{"formula": "1T-PtSSe", "case": "sheet, 3-layer", "xc": "PBE+D3(BJ)", "cleavage energy [J/m²]": 0.74}
{"formula": "AlOCl", "sg": "Pmmn", "case": "sheet, 1 layer", "xc": "PBE+D3(BJ)", "cleavage energy [J/m²]": 0.23}
{"formula": "SrSbSe2F", "sg": "P4/nmm", "case": "sheet, 2-layer", "xc": "r2SCAN+D3(BJ)", "cleavage energy [J/m²]": 0.51}
{"formula": "C2As2Te", "sg": "P-3m1", "case": "sheet, 2-layer", "xc": "PBEsol+D3(BJ)", "cleavage energy [J/m²]": 0.98}
{"formula": "brucite MgH2O2", "sg": "P-3m1", "case": "sheet, 3 layers", "xc": "PBE+D3", "cleavage energy [J/m²]": 0.90}
{"formula": "ordered Hf0.75Zr0.25Se2", "sg": "C2/m", "case": "sheet, 2-layer", "xc": "r2SCAN+D3(BJ)", "cleavage energy [J/m²]": 0.36}
{"formula": "WSSe", "sg": "P-3m1", "case": "sheet, 2-layer", "xc": "PBE+D3(BJ)", "cleavage energy [J/m²]": 0.59}
{"formula": "ZrTiSe4", "sg": "P2/m", "case": "sheet, 2 layers", "xc": "PBE+D3(BJ)", "cleavage energy [J/m²]": 0.54}
{"formula": "ordered Hf0.25Zr0.75Se2", "sg": "P-3m1", "case": "sheet, 1-layer", "xc": "PBE+D3(BJ)", "cleavage energy [J/m²]": 0.44}
{"formula": "MoSeTe", "sg": "P63mc", "case": "sheet, 4 layers", "xc": "PBE+D3(BJ)", "cleavage energy [J/m²]": 0.70}
{"formula": "epsilon-gallium telluride", "sg": "P-6m2", "case": "sheet, 2-layer", "xc": "r2SCAN+D3(BJ)", "cleavage energy [J/m²]": 0.25}
{"formula": "GeSb2Te4", "sg": "R3m", "case": "sheet, 1 layer", "xc": "rVV10", "cleavage energy [J/m²]": 0.47}
{"formula": "boron nitride", "sg": "P-6m2", "case": "sheet, 2-layer", "xc": "rev-vdW-DF2", "cleavage energy [J/m²]": 0.38}
{"formula": "PbSnO2", "sg": "P4/nmm", "case": "sheet, 2 layers", "xc": "PBE+D3(BJ)", "cleavage energy [J/m²]": 0.55}
{"formula": "CdI2-type titanium ditelluride", "case": "sheet, 3-layer", "xc": "r2SCAN+D3(BJ)", "cleavage energy [J/m²]": 0.45}
{"formula": "ReWS4", "sg": "Pm", "case": "sheet, 2-layer", "xc": "PBE+D3(BJ)", "cleavage energy [J/m²]": 0.59}
{"formula": "ordered InTe0.5Se0.5", "sg": "Cm", "case": "sheet, 2-layer", "xc": "r2SCAN+D3(BJ)", "cleavage energy [J/m²]": 0.24}
{"formula": "ordered MoS1.5Se0.5", "sg": "P2/m", "case": "sheet, 1-layer", "xc": "PBE+D3(BJ)", "cleavage energy [J/m²]": 0.53}
{"formula": "CuSnO2", "sg": "P4mm", "case": "sheet, 3 layers", "xc": "LDA", "remark": "doubtful", "cleavage energy [J/m²]": 0.34}
{"formula": "SnHgS2", "sg": "R3m", "case": "sheet, 3-layer", "xc": "rev-vdW-DF2", "cleavage energy [J/m²]": 1.17}
{"formula": "ordered W0.5Mo0.5S2", "sg": "C2/m", "case": "sheet, 1-layer", "xc": "PBE+D3(BJ)", "cleavage energy [J/m²]": 0.54}
{"formula": "Ge2SSe", "sg": "P21/m", "case": "sheet, 4 layers", "xc": "rev-vdW-DF2", "remark": "doubtful", "cleavage energy [J/m²]": 0.44}
{"formula": "Ga2SeS", "sg": "P3m1", "case": "sheet, 3 layers", "xc": "LDA", "cleavage energy [J/m²]": 0.14}
{"formula": "FeC2N2Te2", "sg": "C2/m", "case": "sheet, 2-layer", "xc": "LDA", "remark": "doubtful", "cleavage energy [J/m²]": 0.17}